Compound; Space group; Functional; Result
PtIr3B3; R-3, No. 148; r²SCAN; "nearest neighbours (Ir–B) 2.08 Å; nearest neighbours (Pt–B) 2.31 Å"
RhCoZrSc; F-43m, No. 216; r²SCAN; "nearest neighbours (Sc–Co) 2.79 Å; nearest neighbours (Zr–Co) 2.79 Å; nearest neighbours (Zr–Rh) 2.79 Å"
CrSb2; Pnnm; r²SCAN; nearest neighbours (Cr–Sb) 2.74 Å
LiPbI3; P21/m; r2SCAN+rVV10; "nearest neighbours (Li–I) 2.73 Å; nearest neighbours (Pb–I) 3.19 Å"
ZnHf4; I4/mmm, No. 139; r²SCAN; "nearest neighbours (Hf–Zn) 2.88 Å; nearest neighbours (Hf–Hf) 3.10 Å"
Y4Si3S12; P21/c, No. 14; r²SCAN; "nearest neighbours (Si–S) 2.07 Å; nearest neighbours (Y–S) 2.70 Å"
CsSb4O6I; P6/mmm, No. 191; r2SCAN+rVV10; "nearest neighbours (Sb–O) 1.97 Å; nearest neighbours (Cs–O) 3.37 Å; nearest neighbours (Sb–I) 3.89 Å"
Ag2Mg15Ba2; R-3m, No. 166; r²SCAN; "nearest neighbours (Ag–Ag) 2.96 Å; nearest neighbours (Mg–Mg) 2.99 Å; nearest neighbours (Ba–Ag) 3.69 Å"
C12H13ClN2O4; P-1; r2SCAN+rVV10; "nearest neighbours (H–O) 0.97 Å; nearest neighbours (H–N) 1.03 Å; nearest neighbours (C–H) 1.08 Å; nearest neighbours (C–N) 1.32 Å; nearest neighbours (C–O) 1.34 Å; nearest neighbours (C–C) 1.37 Å"
Sr2CsIO6; R3, No. 146; r²SCAN; "nearest neighbours (I–O) 1.89 Å; nearest neighbours (Sr–O) 2.41 Å; nearest neighbours (Cs–O) 2.80 Å"
Ba2Ni5Ge4; C2/m; r²SCAN; "nearest neighbours (Ni–Ge) 2.28 Å; nearest neighbours (Ni–Ni) 2.47 Å; nearest neighbours (Ba–Ge) 3.37 Å"
Cs2NiN4O12; P-1, No. 2; r2SCAN+U; "nearest neighbours (N–O) 1.22 Å; nearest neighbours (Ni–O) 2.01 Å; nearest neighbours (Cs–O) 3.06 Å"
Y2Mo2O7; I41/a; r2SCAN+U; "nearest neighbours (Mo–O) 2.00 Å; nearest neighbours (Y–O) 2.23 Å"
TmHoRb2Se4; P2/m, No. 10; r2SCAN+rVV10; "nearest neighbours (Tm–Se) 2.84 Å; nearest neighbours (Ho–Se) 2.86 Å; nearest neighbours (Rb–Se) 3.39 Å"
ordered Mg0.5Zn1.5Ni; P6/mmm, No. 191; r²SCAN; "nearest neighbours (Ni–Zn) 2.39 Å; nearest neighbours (Mg–Ni) 2.70 Å"
olivine-type InLiGeO4; -; r²SCAN; "nearest neighbours (Ge–O) 1.73 Å; nearest neighbours (In–O) 2.12 Å; nearest neighbours (Li–O) 2.12 Å"
CuRuO5As; P-1, No. 2; r²SCAN; "nearest neighbours (As–O) 1.68 Å; nearest neighbours (Cu–O) 1.89 Å; nearest neighbours (Ru–O) 1.92 Å"
MoZnCu2La4O12; C2/m, No. 12; r2SCAN+U; "nearest neighbours (Mo–O) 1.80 Å; nearest neighbours (Zn–O) 1.83 Å; nearest neighbours (Cu–O) 1.84 Å; nearest neighbours (La–O) 2.40 Å"
PaHgLiCl6; P-31c, No. 163; r2SCAN+rVV10; "nearest neighbours (Li–Cl) 2.56 Å; nearest neighbours (Pa–Cl) 2.56 Å; nearest neighbours (Hg–Cl) 3.55 Å"
AuCs2HI6; I4/mmm, No. 139; r2SCAN+rVV10; "nearest neighbours (H–I) 1.92 Å; nearest neighbours (Au–I) 2.65 Å; nearest neighbours (Cs–I) 4.07 Å"
Cu4OF5; Pmn21; r²SCAN; "nearest neighbours (Cu–O) 1.90 Å; nearest neighbours (Cu–F) 1.95 Å"
1T-MnSe2; -; r2SCAN+rVV10; nearest neighbours (Mn–Se) 2.49 Å
Na2PaCl6; P42/mnm; r2SCAN+rVV10; "nearest neighbours (Pa–Cl) 2.65 Å; nearest neighbours (Na–Cl) 2.75 Å"
ZnAuV4C2; P-6m2, No. 187; r²SCAN; "nearest neighbours (V–C) 2.00 Å; nearest neighbours (V–Zn) 2.74 Å; nearest neighbours (V–Au) 2.82 Å"
CrAlLa2S6; P21/c, No. 14; r²SCAN; "nearest neighbours (Al–S) 2.39 Å; nearest neighbours (Cr–S) 2.41 Å; nearest neighbours (La–S) 2.87 Å"
Ga9MgLa10O30; P-1, No. 2; r²SCAN; "nearest neighbours (Ga–O) 1.92 Å; nearest neighbours (Mg–O) 2.03 Å; nearest neighbours (La–O) 2.41 Å"
C17H19IN2O; P-1, No. 2; r2SCAN+rVV10; "nearest neighbours (C–H) 1.08 Å; nearest neighbours (C–O) 1.24 Å; nearest neighbours (C–N) 1.35 Å; nearest neighbours (C–C) 1.37 Å; nearest neighbours (C–I) 2.11 Å"
C9H11Cl3N2O5; P-1, No. 2; r2SCAN+rVV10; "nearest neighbours (H–O) 0.97 Å; nearest neighbours (H–N) 1.04 Å; nearest neighbours (C–H) 1.08 Å; nearest neighbours (O–N) 1.23 Å; nearest neighbours (C–O) 1.24 Å; nearest neighbours (C–C) 1.38 Å"
FeNa3O4; P2/c, No. 13; r2SCAN+U; "nearest neighbours (Fe–O) 1.80 Å; nearest neighbours (Na–O) 2.21 Å"
GaFe6Si; P4/mmm, No. 123; r²SCAN; "nearest neighbours (Fe–Fe) 2.46 Å; nearest neighbours (Fe–Si) 2.46 Å; nearest neighbours (Fe–Ga) 2.51 Å"
Na4Ge2S5; P-1, No. 2; r²SCAN; "nearest neighbours (Ge–S) 2.19 Å; nearest neighbours (Na–S) 2.82 Å"
Ga4Ag2Ba3; C2/m, No. 12; r²SCAN; "nearest neighbours (Ag–Ga) 2.60 Å; nearest neighbours (Ba–Ga) 3.44 Å"